DFT results

Y2FeRh2Ir2B4 in Fmmm; r²SCAN; 4d-projected local density of states at the Fermi level per eV per yttrium atom 0.27; 3d-projected local density of states at the Fermi level per eV per iron atom 0.49; 4d-projected local density of states at the Fermi level per eV per rhodium atom 0.12; 5d-projected local density of states at the Fermi level per eV per iridium atom 0.11; 2p-projected local density of states at the Fermi level per eV per boron atom 0.075